DFT results

Compound	Theory	Remark	ΔE relative to the B1 phase [meV/atom]
CsCl-type calcia	WC	doubtful: it includes the strain energy of another functional's geometry	460.8